PBEsol predicts that Mn4Co8PbSb3 [Pm-3m] (remark: another spin order may be lower) has a total spin moment of 22.96 μB per formula unit.

r2SCAN gives FeCoPdNi [Pmmm, no. 47] (remark: another spin order may be lower) a magnetic moment per formula unit of 5.83 μB.

r2SCAN predicts that MoGa2 [Cmcm, no. 63] has a magnetic moment of 0.00 μB per formula unit.

r2SCAN gives HfV3C [Pnma, no. 62] a net moment per formula unit of 0.00 μB.

r2SCAN gives MnCoGe [Ima2, no. 46] a magnetic moment of 4.36 μB/formula unit.

r²SCAN+U gives Ag6Mn3Cl14 [P3, no. 143] a net moment of 13.00 μB/formula unit.

r2SCAN gives Zr8Fe3Ge [P422, no. 89] (remark: another spin order may be lower) a net magnetic moment of 3.39 μB per formula unit.

r2SCAN gives Li7PbSi2 [R3m, no. 160] a total magnetic moment of 0.00 μB/formula unit.

r²SCAN+rVV10 gives Ba2GeN [P2_1/c, no. 14] a net magnetic moment of 0.00 μB per formula unit.

PBE gives double perovskite LiBa2IO6 a magnetic moment of 0.00 μB per formula unit.

r2SCAN gives Ba3Ga4O9 [R-3m, no. 166] a magnetic moment of 0.00 μB/formula unit.

r2SCAN gives germanium diselenide [Fdd2, no. 43] a total magnetic moment of 0.00 μB per formula unit.

PBE predicts that α-Li2IrO3 [C2/m] has a magnetic moment per formula unit of 0.00 μB.

r2SCAN predicts that NiTi2Mo14S31 [P1] (remark: the magnetic order is undecided) has a magnetic moment of 0.10 μB/formula unit.

r2SCAN predicts that U2RuGa8 [P4/mmm, no. 123] has a total spin moment of 0.00 μB per formula unit.

r²SCAN+rVV10 predicts that Mn(SeH)2 [Fdd2, no. 43] has a magnetic moment per formula unit of 0.00 μB.

r2SCAN gives calcium metatantalate [P2/c, no. 13] a net moment per formula unit of 0.00 μB.

r²SCAN+rVV10 gives Mg4CdS5 [I4/m, no. 87] a magnetic moment of 0.00 μB per formula unit.

r2SCAN predicts that La8Ir5Cu [I-4] has a magnetic moment of 0.00 μB per formula unit.

r2SCAN predicts that FeV4TaO12 [Cmmm, no. 65] (remark: not the ground state) has a total spin moment per formula unit of 7.43 μB.

PBEsol predicts that Gd3Ni3Al2Ga [Amm2, no. 38] (remark: another spin order may be lower) has a magnetic moment of 21.38 μB per formula unit.

r2SCAN gives NbSeS [Pm, no. 6] a magnetic moment of 0.00 μB per formula unit.

r2SCAN predicts that Ba5Nb5O17 [Immm, no. 71] has a net magnetic moment of 0.00 μB/formula unit.

PBEsol+SOC gives TiNi6Cd [P4/mmm, no. 123] (remark: another spin order may be lower) a net magnetic moment of 1.04 μB per formula unit.